Calculated properties

kesterite Cu2ZnGeS4 (I-4), interstitial H
functional: r²SCAN with HSE06 band edges
ε(1−/1+) − Ev: 1.20 eV
Ec − ε(1−/1+): 0.70 eV

SrCr2O5 (P21/m)
functional: PBEsol
highest spin magnetic moment among all atomic sites: 1.484 μ_B

orthorhombic SrTiO3(121) surface (Imma), O-terminated, with SrTiO beneath
functional: r2SCAN
surface formation energy: 1.24 J/m2

zinc silicon tungsten oxide glass (Si/(Zn+Si+W) = 0.3, W/(Zn+Si+W) = 0.18)
functional: r2SCAN
remark: a learned potential made the glass
DC dielectric constant: 8.683